Computed values

formula & symmetry & case & theory & result \\
\hline
columbite-type MgV2O6 & Pbcn & - & r2SCAN & Pugh's ratio B/G 2.23; longitudinal speed of sound 7.65 km s⁻¹; shear wave velocity 4.05 km s⁻¹; v$_m$ 4.53 km s⁻¹; Debye characteristic temperature 624 K; minimum lattice thermal conductivity 1.9 W/(m·K) \\
Al$_3$O$_3$N & R$\bar{3}$m & holes & HSE06 + SOC & largest ratio of power factor to scattering time at 300 K 29 ×10¹⁰ W/(m K² s); largest ratio of power factor to scattering time at 600 K 70 ×10¹⁰ W/(m K² s); largest ratio of power factor to scattering time at 900 K 93 ×10¹⁰ W/(m K² s) \\
C$_9$H$_{12}$N$_4$O$_2$S & C2/m & - & r2SCAN+rVV10 shifted to the HSE06 gap & long-wavelength refractive index 1.76; electronic contribution to the dielectric constant 3.11; optical constant n at 589 nm 1.82; long-wavelength birefringence 0.416; optical birefringence at 589 nm 0.487; Abbe number (ν$_d$) 19 \\
La$_2$O$_3$(0001)/Cr(110) interface & - & - & r2SCAN+rVV10 & separation between the metal and substrate slabs 1.39 Å \\